DFT results

compound, space group, case, method, result
1T-PtSe₂, -, "Pt 4f core level, reference: platinum, in space group 225", r2SCAN, Fermi-level-referenced binding energy (BE) 72.90 eV; shift in binding energy 1.83 eV; initial-state contribution to the core-level shift 1.27 eV; core-hole screening contribution to the binding energy shift 0.56 eV
BaAc₂BeS₅, "I4/mcm, No. 140", -, HSE06, calculated min. direct gap 3.19 eV; calculated band-gap energy (incl. SOC) 3.03 eV; calculated min. direct gap (incl. SOC) 3.12 eV